Calculated properties

* NaYTc2O6 in No. 26: r²SCAN cell volume 228.8 Å³, number of formula units Z 2
* WO2Br in No. 44: r²SCAN cell volume 309.3 Å³, number of formula units Z 4, volume per atom 19.33 Å³
* Pr2MgNiO6 in No. 159: r²SCAN cell volume (20 atoms) 234.2 Å³
* Ti2InN MAX phase: r²SCAN cell volume 114.5 Å³, number of formula units Z 2, volume per atom 14.31 Å³
* Ti2O3F in No. 38: r2SCAN+rVV10 cell volume (Z = 2) 129.8 Å³
* Cs2LuScS4 in No. 166: r²SCAN cell volume (hexagonal axes) 645.1 Å³, number of formula units Z 3
* Pb4CdSTe4 in No. 160: LDA cell volume (hexagonal axes, 30 atoms) 878.6 Å³
* Na2TlAlCl6 in No. 123: PET-MAD-S 1.6 (machine-learned potential) cell volume 300.6 Å³, number of formula units Z 1